| formula | symmetry | theory | remark | κ_e (Wiedemann–Franz, 300 K) [W m-1 K-1] | B/G ratio | longitudinal acoustic velocity [km s⁻¹] | transverse sound velocity [km s⁻¹] | average sound velocity [km s⁻¹] | characteristic Debye temperature Θ [K] | κ_L,min [W m-1 K-1] |
|---|---|---|---|---|---|---|---|---|---|---|
| V2Mo5 | C2/m | r2SCAN meta-GGA | metallic, and in good metals electrons carry most of the heat | 130 | 2.39 | 6.52 | 3.38 | 3.78 | 458 | 1.2 |